MgNi4O8 (R-3m), (0001) surface / r²SCAN+U / surface ionization energy: 3.96 eV
BiSb (R-3m, rhombohedral) / r²SCAN+rVV10 / enthalpy of formation: 0.01 eV atom⁻¹
ZrSi₆₄ (P-43m, cubic) / r2SCAN meta-GGA / average self-force constant of Zr: 272 N/m / average self-force constant of Si: 209 N/m
Ga₆Fe₂Hf₃ (Pmmn, orthorhombic) / r2SCAN meta-GGA / number of electrons in occupied 4p states per Ga atom: 2.3 / occupied Ga 4p band centre relative to E_F: -3.70 eV
AuRhSr₂N (P4/mmm, tetragonal) / r2SCAN meta-GGA / DOS(E_F) (with SOC): 0.39 per eV per atom
BaZnO2 (Cmcm), at 300 K / r2SCAN meta-GGA / κ_ph: 4.9 W m-1 K-1 / phonon thermal conductivity of the isotopically pure crystal: 4.9 W m-1 K-1 / lattice thermal conductivity including grain-boundary scattering (100 nm grains): 3.3 W m-1 K-1 / thermal diffusivity α (lattice only): 2.1 mm²/s / C_V per unit volume: 2.33 MJ/(m³ K) / C_v-weighted anharmonic phonon linewidth as % of frequency: 3.1
CdGa4Bi4S (Cm), Ge substituting for Ga (site 4 of 4), 1 in 12 / r2SCAN meta-GGA / computed ε(lowest unoccupied) − ε(highest occupied): 0.000 eV
Au₄Pd₄PtBa₃ (C2/m, monoclinic), 1 + 1 superlattice / HSE06 hybrid DFT / computed band gap E_g: 0.00 eV
CuBaSeF (P4/nmm, tetragonal), selenium-on-fluorine antisite defect (SeF), in the growth that favours it most / r²SCAN with HSE06 band edges / defect formation enthalpy with the Fermi energy at midgap: 2.31 eV
Mg6GaGe2 (P-62m), (10-11) surface / r2SCAN meta-GGA / surface energy: 0.81 J m⁻²
ordered In₀.₁₂₅Ga₀.₈₇₅N (Cm, monoclinic), (001) slab, Ga₂N₂-terminated, with N beneath, from the bulk band edges / HSE06 hybrid DFT / surface ionization energy: 6.08 eV
Ni3PdSi4 (Pmm2) / r2SCAN meta-GGA / elastic stiffness constant C44: 115 GPa / elastic stiffness constant C55: 120 GPa / elastic stiffness constant C66: 118 GPa
Cs2CN2 (Immm) / r²SCAN+rVV10 / EFG V_zz (N): -0.56 ×10²¹ V/m² / η_Q(N): 0.34 / magnitude of the N quadrupole coupling constant: 0.277 MHz / frequency of the uppermost N NQR line: 0.231 MHz
ordered Hf₀.₅Zr₀.₅O₂ (Cmmm, orthorhombic), germanium-on-zirconium substitution (GeZr) / HSE06 hybrid DFT / ZPL position for electron capture by a center of charge +1: 4.81 eV / Franck–Condon relaxation energy on electron trapping by the +1 charge state: 1.52 eV / avg. phonon energy (e⁻ capture at q = +1): 50 meV / lower limit on the Huang–Rhys factor for electron capture by a center of charge +1: 30.3 / classical CC-diagram barrier to nonradiative electron trapping by a defect of charge +1: 1.77 eV / PL band maximum ħω_max for radiative capture of a CBM electron in charge state +1: 3.29 eV
corundum-type In₂S₃, (0001) slab, In-terminated, with 3 S beneath / r2SCAN meta-GGA / mean of the two principal surface stresses (tension positive): 0.1 N/m
RbLiMnCl4 (P21/m) / r²SCAN+U+rVV10 / net magnetization: 0.00 Bohr magnetons per atom